DFT results

Crystal	Space group	System	Theory	Remark	Result
hexagonal PbCdYb	P$\bar{6}$2m, hexagonal	-	DFT (r2SCAN)	-	phonon cutoff frequency 135 cm-1; mean phonon frequency 76 cm-1; Debye temperature Θ$_D$ based on the mean phonon frequency ⟨ω⟩ 146 K; largest gap in the phonon spectrum 0 cm-1; zero-point energy (ZPE) 14.1 meV per atom; constant-volume specific heat capacity at 298 K 0.150 J/(g K)
MgEr on a β-Ga$_2$O$_3$(001) substrate	-	-	DFT (r2SCAN)	-	interfacial energy per unit area (γ$_{int}$) -4.99 J m-2
corundum Al$_2$O$_3$	-	vacancy-mediated C diffusion on the O sublattice, net charge 0	hybrid DFT (HSE06)	this method missed its lab check	E$_m$ (3D) 2.88 eV
monoclinic Sn$_3$Ba$_2$O$_8$	C2/m, monoclinic	for T = 300 K	DFT (r2SCAN)	-	a-axis κ$_{ph}$ within one 100 nm crystallite 3.1 W/m-K; b-axis lattice thermal conductivity of a single 100 nm grain 4.0 W/m-K; lattice thermal conductivity along the c axis within a single 100 nm grain 4.7 W/m-K